First-principles data

## scheelite-type NaTcO4 (I41/a)
r2SCAN results
electronic permittivity by r2SCAN: 3.15